Pt₂Pd₃Mn (space group C2); GGA-PBEsol (remark: not the ground state); unit cell volume (Z = 2) 174.4 Å³
CsI (space group Fm-3m); r²SCAN; unit cell volume (8 atoms) 472.9 Å³; volume per atom 59.11 Å³
Al₃CrTi₂Sc₂ (space group I4̄m2); PET-OMat-S (machine-learned potential); unit cell volume (Z = 2) 271.8 Å³
Ca₂Sr₄Ba₃ (space group C2/m); r²SCAN; unit cell volume 1019 Å³; number of formula units Z 2
BaTiH4 (space group R-3m); r²SCAN; unit cell volume (hexagonal axes) 211.8 Å³; number of formula units Z 3; volume per atom 11.77 Å³
InSb (space group P4/nmm); optB88-vdW; unit cell volume (Z = 2) 122.5 Å³
Al₂CuRh (space group P4mm); BLYP; unit cell volume 59.23 Å³; number of formula units Z 1
BiAgP₂Se₆ (space group R3̄); r²SCAN; unit cell volume (hexagonal axes) 1632 Å³; number of formula units Z 6
AlIn₂B₂N₅ (space group Cm); PET-MAD-S 1.6 (machine-learned potential); unit cell volume (Z = 2) 200.0 Å³
CuLaOTe (space group P4/nmm); r²SCAN; unit cell volume (8 atoms) 163.7 Å³
Ti₁₅Cu₈SbO₄₀ (space group P1); r²SCAN; unit cell volume 682.2 Å³; number of atoms in the cell 64
Co₃W (space group P6̄m2); r²SCAN (remark: doubtful); unit cell volume 49.10 Å³; number of formula units Z 1; volume per atom 12.27 Å³
Al₂MgHf (space group P4/mmm); optB88-vdW; unit cell volume 73.31 Å³; number of atoms in the cell 4
Ga₂InN₂As (space group Imm2); GGA-PBEsol; unit cell volume (12 atoms) 191.1 Å³
SnTa₃ (space group Pm3̄m); GGA-PBE; unit cell volume (Z = 1) 75.91 Å³
ZrO(SeO3) (space group Pnma); r²SCAN; unit cell volume (24 atoms) 361.7 Å³; volume per atom 15.07 Å³